Calculated properties

cubic HoPdBi (F-43m)
functional: r²SCAN+SOC
remark: The undoped crystal's own electrons and holes change the coefficient by 10 μV/K or more up to 10¹⁹ per cm³ at 300 K, up to 10²⁰ at 600 K and up to 10²⁰ at 900 K, and the second set's often at heavier doping and lower temperature too. Those values, of which some even have their sign reversed, hang on the gap, and on giving electrons and holes the same relaxation time. In the DFT code and without spin-orbit coupling, HSE06 gives these bands a gap of 0.15 eV
S_undoped(600 K) with DOS scattering: 37 uV/K
S_undoped(900 K) with DOS scattering: 53 uV/K

Ge2TeSe (Pm)
functional: r²SCAN+SOC
remark: The undoped crystal's own electrons and holes change the coefficient by 10 μV/K or more up to 10¹⁸ per cm³ at 300 K, up to 10¹⁹ at 600 K and up to 10²⁰ at 900 K, and the second set's often at heavier doping and lower temperature too. Those values hang on the gap, and on giving electrons and holes the same relaxation time. r2SCAN usually makes a gap too narrow. HSE06 gives these bands a gap of 0.11 eV
S_undoped(300 K) with DOS scattering: 56 uV/K
S_undoped(600 K) with DOS scattering: 44 uV/K
S_undoped(900 K) with DOS scattering: 24 uV/K